Calculated properties

DFT (r2SCAN) run on Nb2MoCu [P4/mmm, #123] finished: hyperbolic bandwidth = 0.00 eV, average interband ε₂ between 800 and 2500 nm = 46
DFT (r2SCAN) run on Ca5AuGa4 [P4/mmm, #123] finished: hyperbolic bandwidth = 0.00 eV, average interband ε₂ between 800 and 2500 nm = 23
DFT (r2SCAN) run on Ca5Zn4In [P4/mmm] finished: hyperbolic bandwidth = 0.00 eV, average interband ε₂ between 800 and 2500 nm = 10
DFT (r2SCAN) run on NiCu4Zn3 [C2/m, #12] finished: hyperbolic bandwidth = 0.00 eV, average interband ε₂ between 800 and 2500 nm = 37
DFT (r2SCAN) run on HfCoSi [P4/nmm, #129] finished: hyperbolic bandwidth = 0.00 eV, average interband ε₂ between 800 and 2500 nm = 28
DFT (r2SCAN) run on Ti8Al2C3N3 [P-3m1, #164] finished: hyperbolic bandwidth = 0.00 eV, average interband ε₂ between 800 and 2500 nm = 36
DFT (r2SCAN) run on MgHfPt [P4/nmm] finished: hyperbolic bandwidth = 0.00 eV, average interband ε₂ between 800 and 2500 nm = 39
DFT (r2SCAN) run on ordered Ba0.5Sr0.5Zn2 [Imm2, #44] finished: hyperbolic bandwidth = 0.00 eV, average interband ε₂ between 800 and 2500 nm = 38